We ran G0W0 from r2SCAN on Sc2Ge3 in Immm and found that its G0W0 quasiparticle lifetime of electrons 2 eV above the Fermi level is 9.1 fs, its λ_IMFP of electrons at an energy of 2 eV (G0W0) is 3.3 nm, its λ_IMFP of electrons at an energy of 5 eV (G0W0) is 0.7 nm, its quasihole lifetime at 2 eV from one-shot GW is 6.6 fs and its G0W0 hole inelastic mean free path at 2 eV is 3.7 nm.